Calculated properties

| Compound | Space group | Functional | Electron mass (along a) [m_e] | Electron mass (along c) [m_e] | Electron mass (along b) [m_e] |
|---|---|---|---|---|---|
| K2 Pd1 Se1 Te1 | Imm2 | r2SCAN+rVV10 | 0.30 | 0.37 | 15 |